Simulation summary

r²SCAN+rVV10 run on two-layer TeO2 slab (remark: this method failed a lab check: normal stiffness) finished: normal stiffness = 96.6 GPa/nm